Simulation summary

C<sub>7</sub>H<sub>5</sub>As (Pc) by r²SCAN+rVV10 => volume of the unit cell (Z = 2) 311.9 Å³
Nb (Fm-3m) by DFT (LDA) => unit cell volume 70.74 Å³, number of atoms in the cell 4